crystal, space group, functional, result
dysprosia (Dy2O3), Ia-3, r2SCAN, electron occupation of the 5d subshell per dysprosium atom 1.2; occupied Dy 5d band centre relative to the VBM -1.96 eV; electron occupation of the 2p subshell per oxygen atom 4.9; occupied O 2p band centre relative to the VBM -1.37 eV
Ca2Cu4Zn3Al, P-4m2, r2SCAN, electron occupation of the 3d subshell per copper atom 9.8; band center ε_3d − E_F of occupied Cu states -3.19 eV; electron occupation of the 3d subshell per zinc atom 10; band center ε_3d − E_F of occupied Zn states -7.44 eV; electron occupation of the 3p subshell per aluminum atom 3.1; band center ε_3p − E_F of occupied Al states -2.78 eV
Cs2ThF6, Immm, r2SCAN, electron occupation of the 2p subshell per fluorine atom 5.6; occupied F 2p band centre relative to the VBM -0.96 eV
Sc2MgAu4In, R-3m, r2SCAN, electron occupation of the 5p subshell per indium atom 2.8; band center ε_5p − E_F of occupied In states -3.32 eV